Calculations on Cu₄Ni₁₅Ta (P4/mmm) with DFT-r2SCAN yield a net μ_spin (SOC) of 6.47 μB per formula unit.

With r2SCAN+rVV10, we obtain for Bi₃AgLa₅ (P6₃/mcm) a net μ_spin (SOC) of 1.81 μB per formula unit.

Calculations on Au₂Ba₇N₂ (C2/m) with DFT-r2SCAN yield a net μ_spin (SOC) of 0.87 μB per formula unit.

Calculations on Pt₂NiLa₆ (P2₁/c) with DFT-r2SCAN yield a net μ_spin (SOC) of 0.63 μB per formula unit.

With r2SCAN+rVV10, we obtain for AgLa₆Te₈ (R3̄) a net μ_spin (SOC) of 1.12 μB per formula unit.

With DFT-r2SCAN, we obtain for Cu₃Sr₂O₄I₂ (I4/mmm) a net μ_spin (SOC) of 1.00 μB per formula unit.

With DFT-r2SCAN, we obtain for TiTaC (P3m1) a net μ_spin (SOC) of 0.45 μB per formula unit.